Simulation summary

According to r2SCAN+U, NaCePuCl6 (P42nm) has a net magnetization of 0.78 μ_B/atom.

According to PBEsol, tetragonal FeMn2Pt (No. 123) (remark: doubtful) has a second-order elastic constant C12 of 175.4 GPa, a second-order elastic constant C13 of 127.7 GPa, a second-order elastic constant C33 of 351.2 GPa, a second-order elastic constant C44 of 201.4 GPa, a largest on-site spin moment of 1.914 μ_B and a VRH Poisson's ratio of 0.204.